First-principles data

According to DFT (r2SCAN), the sodium thallium silver fluoride Na2TlAgF6 (R3) has a net moment per formula unit of 0.00 μB.
At the hybrid DFT (HSE06) level, the bismuth zirconium oxide BiZrO4 (P-1) shows a net moment per formula unit of 0.00 μB.